Simulation summary

Compound	Symmetry	Method	Remark	Result
AgCo2BO4	No. 121	PBEsol	not the ground state	unit cell volume 161.5 Å³; number of formula units Z 2
Ta5NbN6	R3	PBEsol	-	unit cell volume (hexagonal axes) 461.4 Å³; number of formula units Z 3
YAuGa	No. 194	HSEsol	-	unit cell volume 121.6 Å³; number of formula units Z 2
La2Ir3Pd4	Fmmm	PBEsol	-	unit cell volume (36 atoms) 652.1 Å³; volume per atom 18.11 Å³
B82-Zr2Al	-	LDA	-	unit cell volume (Z = 2) 116.5 Å³
CrMo5Si2	No. 115	MACE-MPA-0 (machine-learned potential)	-	unit cell volume (8 atoms) 116.3 Å³
LaMnGeO5	No. 2	r²SCAN+U	-	unit cell volume (16 atoms) 204.0 Å³; volume per atom 12.75 Å³
LuY2Tc	Pnma	r2SCAN	-	unit cell volume (Z = 4) 419.5 Å³; volume per atom 26.22 Å³
CaMgF4	No. 109	r2SCAN	-	unit cell volume (24 atoms) 318.2 Å³
CaZn2O3	No. 5	PBE	-	unit cell volume (Z = 4) 334.3 Å³
Li2CaTa2O7	I4/mmm	HSE06	-	unit cell volume 280.8 Å³; number of atoms in the cell 24
Tb3Fe5O12	Ia-3d	r2SCAN	-	unit cell volume (160 atoms) 1896 Å³; volume per atom 11.85 Å³
Rh3Hg4Tl2	No. 140	r2SCAN	-	unit cell volume (36 atoms) 770.0 Å³
NaZnHF2	Pmmm	LDA	-	unit cell volume 51.73 Å³; number of atoms in the cell 5; volume per atom 10.35 Å³
MgZn2O3	No. 44	PBE	-	unit cell volume (12 atoms) 147.7 Å³
W2MoS6	Cm	CHGNet 0.3.0+D3(BJ) (machine-learned potential)	-	unit cell volume (18 atoms) 317.1 Å³
BaCaHf2O6	Fm-3m	SevenNet-0 (machine-learned potential)	-	unit cell volume 574.0 Å³; number of formula units Z 4
In4ScAlN6	No. 156	PET-MAD-S 1.6 (machine-learned potential)	-	unit cell volume (Z = 1) 174.1 Å³
L12 TiPt3	No. 221	vdW-DF2	-	unit cell volume (4 atoms) 67.18 Å³; volume per atom 16.80 Å³
HgGa2Te4	No. 121	r²SCAN+rVV10	-	unit cell volume 429.2 Å³; number of atoms in the cell 14
Co3Al3Si	No. 166	PBEsol	-	unit cell volume (hexagonal axes, 21 atoms) 258.7 Å³
eta-AuSn4	No. 68	PET-OMat-S (machine-learned potential)	-	unit cell volume 528.8 Å³; number of formula units Z 4
YAgS2	C2/m	PET-OMAD-S (machine-learned potential)	-	unit cell volume (Z = 4) 358.1 Å³
Hf4CO	No. 47	MACE-MPA-0 (machine-learned potential)	-	unit cell volume 379.9 Å³; number of atoms in the cell 24; volume per atom 15.83 Å³